Sn in place of In at the interface of TiN(001) on InP(001), 1.43×10¹⁴ per cm²
functional: DFT (r2SCAN)
remark: the Fermi level reaches a band edge; an idealized interface; this method failed its lab check on Si and Ge
ΔSBH for electrons (doped − undoped): 0.01 eV

Pt impurity at the Ti site of the TiGe$_{2}$(010)/Ge(001) heterointerface, 1.24 x 10^14 cm^-2
functional: hybrid DFT (HSE06)
remark: another sort of site lies lower; an idealized interface; the same calculation in r2SCAN failed its lab check
ΔSBH for electrons (doped − undoped): 0.03 eV

C in place of N at the interface of Pd(001) on GaN(0001), 1.42×10¹⁴ per cm²
functional: hybrid DFT (HSE06)
remark: a coarse k-mesh; a lone dopant may differ; an idealized interface; the same calculation in r2SCAN failed its lab check on Si and Ge
ΔSBH for electrons (doped − undoped): -0.02 eV

P in place of Si at the interface of Pt2Si(001) on Si(001), 1.69×10¹⁴ per cm²
functional: DFT (r2SCAN)
remark: the Fermi level reaches a band edge; an idealized interface; this method failed its lab check
ΔSBH for electrons (doped − undoped): -0.19 eV